AgAlO2 [P63/mmc]; PBEsol on HSE06 bands + SOC; electron mobility at 300 K (mean over directions) 99.55 cm²/(V s); electron mobility at 300 K (in the basal plane) 59.38 cm²/(V s); electron mobility at 300 K (along c) 179.9 cm²/(V s)
KSnP [P3m1]; PBEsol on HSE06 bands + SOC; electron mobility at 300 K (mean over directions) 270.7 cm²/(V s); electron mobility at 300 K (in the basal plane) 313.1 cm²/(V s); electron mobility at 300 K (along c) 185.9 cm²/(V s); hole mobility at 300 K (mean over directions) 41.55 cm²/(V s); hole mobility at 300 K (in the basal plane) 11.10 cm²/(V s); hole mobility at 300 K (along c) 102.5 cm²/(V s)